First-principles data

Within HSE, N substituting for C (site 1 of 4) in Si2C in Cm (1 in 12) is found to have a DOS near E_F (about ±0.4 eV) of 0.117 states/eV per atom.

Within r²SCAN, monoclinic RhLi2Ga in P21/m is found to have a DOS near E_F (about ±0.4 eV) of 0.355 states/eV per atom.

Within EV93, monoclinic WAl3 in C2/m is found to have a DOS near E_F (about ±0.4 eV) of 0.178 states/eV per atom.

rhombohedral Pd3B2 in R-3c was studied in r²SCAN, where its DOS near E_F (about ±0.4 eV) equals 0.179 states/eV per atom, its modulus of rigidity (Hill average) equals 60.07 GPa, its modulus of elasticity (Hill average) equals 163.2 GPa, its C11 equals 262.1 GPa, its C12 equals 134.7 GPa and its C13 equals 179.3 GPa.

rhombohedral Ta2Nb2C3 in R3m (4 + 4 superlattice) was studied in r²SCAN+SOC, where its DOS near E_F (about ±0.4 eV) equals 0.276 states/eV per atom.

Within GGA-PBEsol, Cu2GeSe3 in Cm (on the lattice of Cu2GeS3) is found to have a DOS near E_F (about ±0.4 eV) of 0.353 states/eV per atom.

Within GGA-PBEsol, tetragonal Nb8Ni in I4/mmm is found to have a DOS near E_F (about ±0.4 eV) of 0.998 states/eV per atom.

Within HSE, Al at the Ge position in monoclinic scandium monogermanide (ScGe) in C2/c (1 in 14) is found to have a DOS near E_F (about ±0.4 eV) of 0.392 states/eV per atom.

Within r²SCAN, rhombohedral HfZrAsP in R3m is found to have a DOS near E_F (about ±0.4 eV) of 0.198 states/eV per atom.

Within N12, tetragonal FePdPt2Ni4 in P-4m2 is found to have a DOS near E_F (about ±0.4 eV) of 1.250 states/eV per atom, a spin polarization near the Fermi level of -43.27 % and a largest local magnetic moment (spin contribution) of 2.822 Bohr magnetons.

cubic TlPdF3 in Pm-3m was studied in HISS, where its DOS near E_F (about ±0.4 eV) equals 0.228 states/eV per atom.

Within r²SCAN, tetragonal Zr2TiSn in P4/mmm is found to have a DOS near E_F (about ±0.4 eV) of 1.200 states/eV per atom.

orthorhombic Pt4Cd3Al in Fmmm was studied in HSE, where its DOS near E_F (about ±0.4 eV) equals 0.206 states/eV per atom.

Within mBEEF, G-phase Ti6Ni7Al16 is found to have a DOS near E_F (about ±0.4 eV) of 0.380 states/eV per atom.

Within HSE06+D3(BJ), rhombohedral Pt3PdSe8 in R-3m (+3.6% shear strain between [11-20] and [0001]) is found to have a DOS near E_F (about ±0.4 eV) of 0.066 states/eV per atom.

Within r²SCAN+SOC, the neutral B interstitial in orthorhombic HfV2P in Cmcm (24-atom cell) is found to have a DOS near E_F (about ±0.4 eV) of 0.499 states/eV per atom.

In at the Al position (next to 8 Al and 3 Mn) in gamma2-Mn5Al8 in R3m (1 in 16) was studied in GGA-PBEsol (remark: doubtful), where its DOS near E_F (about ±0.4 eV) equals 0.666 states/eV per atom, its total spin moment per cell equals 0.026 Bohr magnetons and its largest local magnetic moment (spin contribution) equals 1.455 Bohr magnetons.

N at the O position (3-fold site) in orthorhombic SrCuO2 (1 in 16) was studied in GGA-PBEsol, where its DOS near E_F (about ±0.4 eV) equals 0.223 states/eV per atom.

orthorhombic HfNb6C2N5 in Imm2 (at 8 GPa) was studied in r²SCAN, where its DOS near E_F (about ±0.4 eV) equals 0.392 states/eV per atom.

Within SCAN+rVV10, a neutral Ge vacancy defect (next to 2 Ge and 8 Ti) in monoclinic Ti4WGe3 in C2/c (32-atom cell) is found to have a DOS near E_F (about ±0.4 eV) of 0.811 states/eV per atom.

Within r²SCAN+rVV10, Ru2Rh4In5Ga in I4mm (+2% uniaxial strain along [110]) is found to have a DOS near E_F (about ±0.4 eV) of 0.379 states/eV per atom, a strain energy per atom of 3.053 meV per atom and a σ (uniaxial, tension positive) of 3.080 GPa.

Within rMS-RPBEl, rhombohedral Ga4Al2N3AsP2 in R3 (+1.6% biaxial strain in the (0001) plane) is found to have a DOS near E_F (about ±0.4 eV) of 0.071 states/eV per atom.

orthorhombic dimolybdenum carbide (Mo2C) in Pnnm was studied in vdW-DF2 (remark: doubtful: the average over energy may be far from the value at the Fermi level itself, and can even change the other way), where its DOS near E_F (about ±0.4 eV) equals 0.610 states/eV per atom.

Within optB88-vdW, tetragonal Mo2RuIr5Al4 in I4/mmm (+1.6% uniaxial strain along [100]) is found to have a DOS near E_F (about ±0.4 eV) of 0.324 states/eV per atom.

monoclinic W2S3O3 in C2/m was studied in r²SCAN+rVV10, where its DOS near E_F (about ±0.4 eV) equals 0.140 states/eV per atom.

Pd at the Ag position in tetragonal BaAgIn6 in P4/mmm (1 in 4) was studied in HSE, where its DOS near E_F (about ±0.4 eV) equals 0.299 states/eV per atom.

Within HSE, trigonal ZrIrP in P31m is found to have a DOS near E_F (about ±0.4 eV) of 0.413 states/eV per atom.

rhombohedral La8Ir3Te4Se in R-3m was studied in vdW-DF2, where its DOS near E_F (about ±0.4 eV) equals 0.753 states/eV per atom.

Within GGA-PBEsol, the (110) surface of PtGe2 in Pnnm (4.2 Å film) is found to have a DOS near E_F (about ±0.4 eV) of 0.716 states/eV per atom.